DFT results

chalcopyrite CdSiAs2 (I-42d) by HSE06 hybrid DFT → unit cell volume 382.8 Å³, number of atoms in the cell 16
Cs$_2$CrSe$_2$ (Immm) by r2SCAN meta-GGA → unit cell volume (10 atoms) 340.0 Å³, volume per atom 34.00 Å³
KBaSb (P6$_3$/mmc) by AM05 → unit cell volume (6 atoms) 229.3 Å³, volume per atom 38.22 Å³
CaGaN (P4/nmm) by HSE06 hybrid DFT → unit cell volume (6 atoms) 96.00 Å³
Ta$_3$Au$_2$C$_2$ (R$\bar{3}$m) by r2SCAN meta-GGA → unit cell volume (hexagonal axes, Z = 3) 297.2 Å³, volume per atom 14.15 Å³
Fe$_5$Pt (P$\bar{3}$m1) by r2SCAN meta-GGA → unit cell volume 75.36 Å³, number of formula units Z 1
SrZn$_2$P$_2$ (I4/mmm) by SevenNet-0 (machine-learned potential) → unit cell volume 202.5 Å³, number of atoms in the cell 10, volume per atom 20.25 Å³
akimotoite (magnesium metasilicate) (R$\bar{3}$) by DFT (PBEsol) → unit cell volume (hexagonal axes) 265.2 Å³, number of atoms in the cell 30
germanium monosulfide (Cmcm) by rVV10 → unit cell volume 198.4 Å³, number of formula units Z 4, volume per atom 24.80 Å³
Ag$_4$Ni (C2/m) by EAM (force field) → unit cell volume 161.3 Å³, number of atoms in the cell 10
lithium oxide (Fm$\bar{3}$m) by RPBE → unit cell volume 107.2 Å³, number of formula units Z 4, volume per atom 8.930 Å³
HfZr$_2$S$_3$Se$_3$ (P3m1) by PET-MAD-S 1.6+D3(BJ) (machine-learned potential) → unit cell volume (9 atoms) 215.1 Å³